V0.75Cr0.25O2 (Pmma), random alloy | r2SCAN+U | enthalpy of formation -2.39 eV/atom
rhombohedral MgGaAlO₄ (R3m, no. 160) | vdW-DF-cx | enthalpy of formation -2.62 eV/atom
Na2Ti2Sb2O (I4/mmm) | vdW-DF3-opt2 | enthalpy of formation -1.15 eV/atom
monoclinic Cs₂Cu(CO₃)₂ (C2/m, no. 12) | r2SCAN meta-GGA | enthalpy of formation -1.59 eV/atom